crystal, space group, theory, result
Rb2PaPuO6, P4/mmm, r²SCAN, electron density of states mass 12 m_e; effective density of conduction states at 300 K 9.9e+20 per cm³; distance to the next conduction band of its spin 0.23 eV; hole mass 27 m_e; hole density of states mass 26 m_e; effective density of valence states at 300 K 3.3e+21 per cm³
cadmium metavanadate (CdV2O6), Pbcn, r²SCAN, electron density of states mass 4.6 m_e; effective density of conduction states at 300 K 2.4e+20 per cm³; distance to the next conduction band 0.00 eV; hole mass 4.2 m_e; hole density of states mass 8.6 m_e; effective density of valence states at 300 K 6.3e+20 per cm³
La2FeN3, C2/c, r²SCAN, electron density of states mass 0.63 m_e; effective density of conduction states at 300 K 1.3e+19 per cm³; distance to the next conduction band of its spin 0.31 eV; hole mass 3.2 m_e; hole density of states mass 4.5 m_e; effective density of valence states at 300 K 2.4e+20 per cm³
KY(TeO3)2, Pnma, r²SCAN, electron density of states mass 1.8 m_e; effective density of conduction states at 300 K 5.8e+19 per cm³; distance to the next conduction band 0.03 eV; hole mass 1.8 m_e; hole density of states mass 2.1 m_e; effective density of valence states at 300 K 7.8e+19 per cm³